DFT results

formula  symmetry  theory  Mn²⁺ emission energy (r2SCAN+U) [eV]
Ca2Sn3O8  R-3m  r2SCAN+U, scaled to measurement  2.01